Simulation summary

We ran DFT (LDA) on the (100) Ca3Cu2Al7 surface in C2/m, monoclinic (9.0 Å thin film) (remark: doubtful: it includes the strain energy of another functional's geometry) and found that its surface energy per unit area is 1.16 J m⁻².